First-principles data

Formula & Space group & Functional & Result \\
\hline
CuB2O4 & P42/mcm & r2SCAN+U & cell volume 113.5 Å³; number of formula units Z 2 \\
Ni$_4$FePt$_3$ & I4/mmm, No. 139 & EAM (force field) & cell volume (Z = 2) 191.7 Å³ \\
Li$_6$Ba$_3$Fe$_3$Al$_3$As$_8$P & Pmmn, No. 59 & r²SCAN & cell volume (48 atoms) 973.0 Å³ \\
NiCoAsO$_6$ & P$\bar{3}$1c, No. 163 & r²SCAN & cell volume 166.5 Å³; number of formula units Z 2; volume per atom 9.250 Å³ \\
anti-bixbyite magnesium nitride & - & r²SCAN & cell volume (80 atoms) 980.0 Å³ \\
PdNiGe$_2$ & P2$_1$/m, No. 11 & r²SCAN & cell volume (Z = 2) 118.0 Å³ \\
CaRu$_2$BSi$_2$ & P4/mmm, No. 123 & HSE06 & cell volume (6 atoms) 88.87 Å³; volume per atom 14.81 Å³ \\
PbSn$_2$SSe$_2$ & P3m1, No. 156 & PBEsol & cell volume 156.6 Å³; number of atoms in the cell 6 \\
CoNiSn4 & R-3m & PET-OMat-S (machine-learned potential) & cell volume (hexagonal axes) 362.6 Å³; number of atoms in the cell 18; volume per atom 20.15 Å³ \\
InPtAgGa & F$\bar{4}$3m, No. 216 & PBE & cell volume 294.4 Å³; number of atoms in the cell 16; volume per atom 18.40 Å³ \\
Sb$_2$S$_3$ (antimony trisulfide) & C2/m, No. 12 & r2SCAN+rVV10 & cell volume 512.2 Å³; number of formula units Z 4 \\
Ba$_4$Pd$_4$Te$_3$Se & Imm2, No. 44 & HSE06 & cell volume 681.0 Å³; number of formula units Z 2; volume per atom 28.38 Å³ \\
K$_4$Sn$_4$As$_2$SbP & Cm, No. 8 & PBEsol & cell volume 754.7 Å³; number of formula units Z 2 \\
W$_2$TaB$_2$ & P4/mbm, No. 127 & LAK & cell volume (10 atoms) 120.5 Å³ \\
Sn$_6$Te$_5$Se & Amm2, No. 38 & rev-vdW-DF2 & cell volume (Z = 2) 744.2 Å³ \\
Hg$_3$SbI$_3$ & Pm, No. 6 & PET-OMAD-S (machine-learned potential) & cell volume (7 atoms) 277.8 Å³ \\
Ni$_8$AgAl$_3$ & P$\bar{6}$m2, No. 187 & PET-OMat-S (machine-learned potential) & cell volume (Z = 1) 144.4 Å³; volume per atom 12.04 Å³ \\
FrGaS$_2$ & C2/c, No. 15 & HSE06 & cell volume 534.8 Å³; number of atoms in the cell 16 \\
FeCo$_5$Ni$_2$ & I4/mmm, No. 139 & r²SCAN & cell volume (16 atoms) 173.7 Å³ \\
NbSe$_2$Br$_2$ & P$\bar{1}$, No. 2 & HSE06+D3 & cell volume 244.8 Å³; number of formula units Z 2; volume per atom 24.48 Å³ \\
CaPdN & P4/mmm & rev-vdW-DF2 & cell volume 48.54 Å³; number of atoms in the cell 3; volume per atom 16.18 Å³ \\
Bi$_5$Fe$_2$O$_{12}$ & C2/m, No. 12 & r²SCAN & cell volume (38 atoms) 520.2 Å³ \\
AgIn2Bi2 & I4mm & LDA & cell volume (10 atoms) 250.5 Å³; volume per atom 25.05 Å³ \\
SiGe$_3$O$_8$ & Immm, No. 71 & rigid-ion Morse (force field) & cell volume 219.5 Å³; number of formula units Z 2; volume per atom 9.148 Å³ \\
YAl$_2$Cu$_3$O$_6$ & C2/m, No. 12 & PBEsol & cell volume 274.3 Å³; number of formula units Z 2 \\
ZnCrRhO4 & Imma & r2SCAN+U & cell volume 298.5 Å³; number of atoms in the cell 28 \\
Hg4BeSeTe4 & R3m & r2SCAN+D3(BJ)-ATM & cell volume (hexagonal axes, 30 atoms) 936.9 Å³ \\
LuNbO$_4$ (lutetium niobate) & C2/m, No. 12 & PBEsol & cell volume 351.5 Å³; number of atoms in the cell 24; volume per atom 14.65 Å³ \\
ZrTaMo$_2$Si$_8$ & C222, No. 21 & PBEsol & cell volume (24 atoms) 342.6 Å³ \\
Cu3AsSe4 & I-42m & HSEsol & cell volume 333.0 Å³; number of formula units Z 2 \\
PbTaO3 & Pm-3m & optB88-vdW & cell volume 67.76 Å³; number of formula units Z 1 \\
InTiS2 & P63/mmc & r²SCAN & cell volume (8 atoms) 170.8 Å³ \\